Co2NiCu3 in P-3m1, Pd-on-Co substitution (PdCo), 25% Pd doping; GGA-PBE; near-Fermi-level density of states (DOS, window half-width ≈ 0.4 eV): 0.829 states/eV per atom; spin polarization ratio near the Fermi energy: -56.88 %; total magnetic moment per cell: 6.363 μ_B; maximum local spin moment: 1.716 μ_B
Zr2N in P42/mnm, Hf-on-Zr substitution (HfZr), 1 out of 16; r²SCAN; near-Fermi-level density of states (DOS, window half-width ≈ 0.4 eV): 0.449 states/eV per atom
CoNi3B2 in Fmm2; LDA (VWN); near-Fermi-level density of states (DOS, window half-width ≈ 0.4 eV): 0.817 states/eV per atom; spin polarization ratio near the Fermi energy: -5.66 %; maximum local spin moment: 0.216 μ_B
face-centered cubic Rh; GGA-PBE; near-Fermi-level density of states (DOS, window half-width ≈ 0.4 eV): 1.478 states/eV per atom
TaNb5N6 in R32; r²SCAN; near-Fermi-level density of states (DOS, window half-width ≈ 0.4 eV): 0.090 states/eV per atom
YCoGa5 in P4/mmm, neutral Ga vacancy (VGa) (12-fold site), periodic cell with 28 atoms; DFT-LDA; near-Fermi-level density of states (DOS, window half-width ≈ 0.4 eV): 0.397 states/eV per atom
rock-salt NbC in Fm-3m; GGA-PBE; near-Fermi-level density of states (DOS, window half-width ≈ 0.4 eV): 0.355 states/eV per atom
B2 RuSi; GGA-PBEsol; near-Fermi-level density of states (DOS, window half-width ≈ 0.4 eV): 0.149 states/eV per atom; G_VRH: 118.1 GPa; Hill Young's modulus E_H: 310.1 GPa; elastic stiffness c11: 535.7 GPa; elastic stiffness c12: 146.4 GPa; elastic stiffness c44: 83.54 GPa